Computed values

compound  symmetry  system  functional  remark  result  expt.
monoclinic CaWF₅  P2₁/c, no. 14  -  r2SCAN+U  -  electron effective mass along the c axis 0.43 m_0; conduction-band effective mass along the bc-plane normal 0.82 m_0; electron effective mass along the b axis 0.83 m_0  -
hexagonal Y₈CuAl₃  P6₃mc, no. 186  -  DFT-r2SCAN  -  4d orbital population per Y atom (occupied states) 2.1; Y 4d-band center vs. EF (occupied states) -1.57 eV; 3d orbital population per Cu atom (occupied states) 9.6; Cu 3d-band center vs. EF (occupied states) -3.41 eV; 3p orbital population per Al atom (occupied states) 2.5; Al 3p-band center vs. EF (occupied states) -1.76 eV  -
tetragonal SrCu₂Se₂  I4/mmm, no. 139  -  DFT-r2SCAN  -  electron effective mass 0.28 m_0  -
tetragonal Sr₂Ni₃GaGe₄  P4̄m2, no. 115  -  DFT-r2SCAN  -  Ni–Ge nearest-neighbor distance 2.41 Å; Ga–Ge nearest-neighbor distance 2.55 Å; Sr–Ge nearest-neighbor distance 3.18 Å  -
triclinic LiV₂F₁₀·2H₂O  P1, no. 1  -  r2SCAN+U+rVV10 shifted to the HSE06 gap  -  long-wavelength refractive index 1.64; ε_inf 2.69; index of refraction at 589 nm 1.69; zero-frequency electronic birefringence Δn(0) 0.077; birefringence Δn at 589 nm 0.086; lowest photon energy with direct absorption coefficient α_dir ≥ 1 μm⁻¹ 2.06 eV  -
largely disordered NbTl electrode on Al₂O₃  -  -  DFT-r2SCAN  a learned potential made the glass; this method failed its lab check  gate electrode EWF 3.881 eV  -
triclinic C₁₁H₁₄ClNO  P1̄, no. 2  -  r2SCAN+rVV10  -  average volume per atom 8.9 Å3/atom  -
rhombohedral RaThAs₂  R3̄m, no. 166  -  r2SCAN+rVV10 shifted to the HSE06 gap  -  n(E ⊥ c) at 589 nm 3.45; refractive index n in the crystallographic c direction at λ = 589 nm 3.18  -
orthorhombic Zr₃N₄  Pnma, no. 62  vanadium at the Zr position, crystallographic site 4c, frac. coords. [0.07, 0.25, 0.12]  r2SCAN with HSE06 band edges  -  zero-phonon line for hole capture in charge state 0 1.42 eV; Franck–Condon shift for hole capture at charge 0 0.56 eV; mean energy of the phonons coupled to hole capture by a centre of charge 0 70 meV; lower bound on the Huang–Rhys factor S for hole capture in charge state 0 8.0; ΔEb (classical, nonradiative hole capture, q = 0) 0.33 eV; emission peak energy for radiative hole capture in charge state 0 0.85 eV  -
monoclinic InVO₂(SeO₃)₂  Pm, no. 6  -  DFT-r2SCAN  -  refractive index for light polarized at θ = 85° from z and φ = 0° from x 1.830; refractive index for light polarized at θ = 5° from z and φ = 180° from x 1.937; refractive index for polarisation parallel to the b-axis 2.264  -
orthorhombic Y₆Ag₅Sn  Immm, no. 71  -  DFT-r2SCAN  -  ε1 at 633 nm -1.4; imaginary part of the dielectric function at 633 nm 11  -
trigonal Li₂AgF₃  P3̄m1, no. 164  at 4.5 GPa  DFT-r2SCAN  doubtful: two programs disagree under PBEsol  electron effective mass 1.20 m_0  -
Pd7SnSb2As2  I4/mmm  119Sn Mössbauer spectrum  DFT-r2SCAN  -  Sn IS vs. CaSnO₃ or SnO₂ 1.68 mm/s; Sn quadrupole splitting -0.26 mm/s; electric field gradient Vzz at Sn 3.20 ×10²¹ V/m²; ηQ(Sn) 0.00  -
trigonal TlNpSnCl₆  P3̄1c, no. 163  -  DFT-HSE06  -  calculated direct band gap 3.72 eV  -
cubic NaI  Fm3̄m, no. 225  -  BEEF-vdW, with its ensemble's spread  -  E_f -1.32 eV atom⁻¹  formation enthalpy -287.8 kJ/mol (298 K)
monoclinic Yb₅Pt₂  C2/c, no. 15  -  DFT-r2SCAN  -  Bader partial charge averaged over Yb sites 1.00 e; Bader partial charge averaged over Pt sites -2.51 e  -
ScRhGeAl4  P4/mmm  -  DFT (LDA)  -  average volume per atom 16.2 Å3/atom  -
monoclinic TaNb₄C₄(312̄) slab  C2/m, no. 12  -  r2SCAN+rVV10  -  WF 3.76 eV  -
trigonal RbNaSnF₆  P3̄1c, no. 163  -  DFT-r2SCAN  -  electron effective mass 0.74 m_0  -
BaVO2(SeO3)F  Pbca  -  r2SCAN shifted to the HSE06 gap  -  long-wavelength refractive index 1.89; ε_inf 3.59; index of refraction at 589 nm 1.94; zero-frequency electronic birefringence Δn(0) 0.160; birefringence Δn at 589 nm 0.183; Abbe number 26  -
orthorhombic PbVO₃Cl(101) slab  Pnma, no. 62  outermost layer Cl, subsurface Pb, Cl, O and Pb, from the bulk band edges  DFT-HSE06  -  surface ionization energy 8.04 eV  -
tetragonal La₂Ir₄AuSn₃  P4̄m2, no. 115  -  DFT-r2SCAN  metallic, and in good metals electrons carry most of the heat  B/G ratio 4.12; longitudinal wave velocity 3.86 km/s; shear-wave speed cs 1.65 km/s; average elastic wave velocity vm 1.87 km/s; Debye temperature (ΘD) 200 K; minimum phonon thermal conductivity 0.51 W m-1 K-1  -
Pnma Ca2Ge(100) on P212121 Ag2SiO3(010)  -  -  r2SCAN+rVV10 with HSE06 band edges  -  valence band offset (film relative to the substrate) 1.60 eV; conduction band offset (film relative to the substrate) 0.27 eV  -
α-CrF4  P42/mnm  -  GW (G0W0 from r2SCAN)  -  calculated E_gap 3.86 eV  -